DFT results

Task: estimate the DFT-r2SCAN result for rhombohedral Zn$_{7}$Pd$_{2}$Ca$_{3}$ [No. 166].
Answer: density of electronic states at ε$_{F}$ 0.48 per eV per atom

Q: What does HSE06+D3 give for monoclinic GaTe$_{2}$O$_{4}$F$_{3}$ [No. 7]?
A: The calculated direct band gap is 4.99 eV and the density ρ is 4.65 g/cm3.